Calculated properties

AgCuS (space group Pnma, No. 62), substitutional Mg impurity at the Cu site
functional: r2SCAN with HSE06 band edges
remark: further charges may be stable
ε(+1/-1) − Ev: 1.07 eV
Ec − ε(+1/-1): 0.15 eV